{"compound": "Rb2Au2Ti2PN3", "space_group": "Fmm2", "method": "DFT (PBEsol)", "unit cell volume [Å³]": 947.3, "number of formula units Z": 4, "volume per atom [Å³]": 23.68}
{"compound": "orthorhombic BaYAuTe3", "space_group": "No. 63", "method": "DFT (PBEsol)", "unit cell volume [Å³]": 736.2, "number of atoms in the cell": 24}
{"compound": "tetragonal RbNaCdSe2", "space_group": "No. 119", "method": "DFT (PBEsol)", "unit cell volume (10 atoms) [Å³]": 284.0, "volume per atom [Å³]": 28.40}
{"compound": "tetragonal Rb2Ba4Nb11O22", "space_group": "No. 139", "method": "r2SCAN meta-GGA", "unit cell volume [Å³]": 1094, "number of atoms in the cell": 78}
{"compound": "CdO", "space_group": "Fm-3m", "method": "DFT (PBEsol)", "unit cell volume (Z = 4) [Å³]": 104.3}
{"compound": "cubic LiGaGe", "space_group": "No. 216", "method": "DFT (PBEsol)", "unit cell volume [Å³]": 213.2, "number of atoms in the cell": 12}
{"compound": "rhombohedral ScAlN2", "space_group": "No. 166", "method": "HSE06 hybrid DFT", "unit cell volume (hexagonal axes) [Å³]": 117.0, "number of formula units Z": 3}
{"compound": "tetragonal Mn3Cu2As3", "space_group": "No. 139", "method": "r2SCAN meta-GGA", "unit cell volume [Å³]": 258.2, "number of atoms in the cell": 16}
{"compound": "Sr6P3O2", "space_group": "I4/mmm", "method": "r2SCAN+rVV10", "unit cell volume (22 atoms) [Å³]": 565.6}
{"compound": "CsLuBr3", "space_group": "P63/mmc", "method": "r2SCAN meta-GGA", "unit cell volume (Z = 2) [Å³]": 347.2}
{"compound": "LaCaPO", "space_group": "R-3m", "method": "r2SCAN meta-GGA", "unit cell volume (hexagonal axes, 24 atoms) [Å³]": 549.9}
{"compound": "Cu3Ti-type Cu3Sn", "method": "DFT (PBEsol)", "unit cell volume [Å³]": 110.6, "number of atoms in the cell": 8}
{"compound": "GaS", "space_group": "Pnnm", "method": "DFT (PBEsol)", "unit cell volume (Z = 4) [Å³]": 175.8}
{"compound": "tetragonal Ag2Al", "space_group": "No. 129", "method": "DFT (PBEsol)", "unit cell volume (Z = 2) [Å³]": 98.41}
{"compound": "monoclinic LiSr2BiSe", "space_group": "No. 11", "method": "r2SCAN meta-GGA", "unit cell volume [Å³]": 299.9, "number of formula units Z": 2}
{"compound": "rhombohedral Co4Ga3Al", "space_group": "No. 166", "method": "DFT (PBEsol)", "unit cell volume (hexagonal axes) [Å³]": 273.4, "number of formula units Z": 3, "volume per atom [Å³]": 11.39}
{"compound": "rhombohedral NbBS", "space_group": "No. 166", "method": "r2SCAN+D3(BJ)", "unit cell volume (hexagonal axes) [Å³]": 250.7, "number of formula units Z": 6, "volume per atom [Å³]": 13.93}
{"compound": "CdZn4Te5", "space_group": "R3m", "method": "HISS", "unit cell volume (hexagonal axes) [Å³]": 890.6, "number of atoms in the cell": 30, "volume per atom [Å³]": 29.69}
{"compound": "Heusler TaCo2Al", "method": "r2SCAN meta-GGA", "unit cell volume (Z = 4) [Å³]": 207.6, "volume per atom [Å³]": 12.98}
{"compound": "trigonal Hg5ZnS2Te4", "space_group": "No. 156", "method": "PET-OMAD-S (machine-learned potential)", "unit cell volume [Å³]": 363.4, "number of atoms in the cell": 12}
{"compound": "tetragonal SrRuFeB2", "space_group": "No. 119", "method": "HSE06 hybrid DFT", "unit cell volume [Å³]": 158.8, "number of formula units Z": 2}
{"compound": "D0a NbNi3", "method": "r2SCAN meta-GGA", "unit cell volume (8 atoms) [Å³]": 96.30}
{"compound": "AgCd2GaS2Se2", "space_group": "Cm", "method": "SevenNet-0+D3(BJ) (machine-learned potential)", "unit cell volume [Å³]": 397.5, "number of formula units Z": 2, "volume per atom [Å³]": 24.85}
{"compound": "Y3Ir2Ge2", "space_group": "Pbcm", "method": "r2SCAN meta-GGA", "unit cell volume [Å³]": 586.6, "number of atoms in the cell": 28}